Calculated properties

Crystal  Space group  System  Method  Remark  Result
C9H7AgN2  P21, no. 4  self-localized hole  r²SCAN+rVV10  -  stabilisation energy of the self-trapped state 0.10 eV; E$_t$ − E$_v$ 0.25 eV; lattice distortion energy 0.15 eV
tetragonal ZnCd$_2$MgSe$_4$  I$\bar{4}$  self-trapped hole (STH)  r²SCAN+rVV10  no self-trapped carrier was found  stabilisation energy of the self-trapped state 0.00 eV